- Ni₅Zn in R32, #155: PBEsol cell volume (hexagonal axes, Z = 3) 193.0 Å³
- DyGa2 in P6/mmm: SevenNet-0 (machine-learned potential) cell volume (Z = 1) 63.18 Å³
- ScNaSSe in R3m, #160: PBEsol cell volume (hexagonal axes, 12 atoms) 252.5 Å³, volume per atom 21.04 Å³
- Cu₂NdLi₅ in Cmmm, #65: r²SCAN cell volume (32 atoms) 622.7 Å³
- PtAu in Pmmn, #59: LDA cell volume (Z = 2) 62.42 Å³
- Sc4La3GaO12 in P-1: MACE-MPA-0 (machine-learned potential) cell volume (Z = 1) 279.6 Å³
- BaPbBiAsF4 in P3m1: rev-vdW-DF2 cell volume 182.8 Å³, number of atoms in the cell 8
- Pb₂NaSbTe₄ in Cm, #8: r²SCAN+rVV10 cell volume (16 atoms) 524.0 Å³, volume per atom 32.75 Å³
- BeO₂ in Pa-3, #205: AM05 cell volume (Z = 4) 78.25 Å³, volume per atom 6.521 Å³
- rock-salt ZrN in Fm-3m: CHGNet 0.3.0 (machine-learned potential) cell volume (8 atoms) 98.28 Å³
- Co₃ZrB₂ in P6/mmm, #191: r²SCAN cell volume (6 atoms) 60.84 Å³
- Hg₃ZnSe₄ in P-43m, #215: Stillinger-Weber (force field) cell volume 213.9 Å³, number of formula units Z 1
- cubic PbTiO3 in Pm-3m: PBEsol cell volume (Z = 1) 60.16 Å³
- CaHgCl2 in R-3m: PET-MAD-S 1.6 (machine-learned potential) cell volume (hexagonal axes, 12 atoms) 411.2 Å³
- CdGePSb in I2₁2₁2₁, #24: PBEsol cell volume 419.9 Å³, number of atoms in the cell 16, volume per atom 26.25 Å³
- smithsonite (ZnCO3) in R-3c: r²SCAN cell volume (hexagonal axes, 30 atoms) 280.2 Å³
- AuIn₄Sb₅ in R-3m, #166: r²SCAN cell volume (hexagonal axes) 817.2 Å³, number of atoms in the cell 30, volume per atom 27.24 Å³
- Ag2PbGeTe4 in Ama2: r²SCAN cell volume (32 atoms) 1016 Å³
- Ga₃Cr₄Y₂C₃ in C2/c, #15: r²SCAN cell volume (48 atoms) 651.4 Å³
- Al₂InP₃ in Imm2, #44: GFN1-xTB (tight binding) cell volume (12 atoms) 275.6 Å³
- LaYPd4 in Cmcm: r²SCAN cell volume 487.2 Å³, number of formula units Z 4, volume per atom 20.30 Å³
- Cr6O in P-31m: PBEsol cell volume (7 atoms) 74.14 Å³
- cubic antiperovskite AuRb₃O: MACE-MPA-0 (machine-learned potential) cell volume (Z = 1) 170.4 Å³, volume per atom 34.08 Å³
- SnCo in P2₁/m, #11: PET-OMat-S (machine-learned potential) cell volume (Z = 2) 65.93 Å³
- Al₂Ga₃N₅ in Imm2, #44: PET-OMAD-S (machine-learned potential) cell volume 220.4 Å³, number of formula units Z 2, volume per atom 11.02 Å³
- Rh₅Ti₃ in P4/mmm, #123: r²SCAN cell volume (Z = 1) 117.0 Å³
- ZrS₂ in P6₃mc, #186: PBE+D3(BJ) cell volume 132.0 Å³, number of atoms in the cell 6, volume per atom 22.00 Å³
- half-Heusler HfPtPb in F-43m: rSCAN cell volume 266.1 Å³, number of formula units Z 4, volume per atom 22.17 Å³
- H4MnAs3NS6 in R3: PET-OMat-S (machine-learned potential) cell volume (hexagonal axes) 837.4 Å³, number of atoms in the cell 45, volume per atom 18.61 Å³
- LiCaH3 in Pm-3m: LDA cell volume 43.86 Å³, number of atoms in the cell 5
- TaW₂TiSi₄ in Pmm2, #25: LDA cell volume (8 atoms) 116.5 Å³
- GaNaP in C2/m, #12: r²SCAN cell volume (12 atoms) 256.1 Å³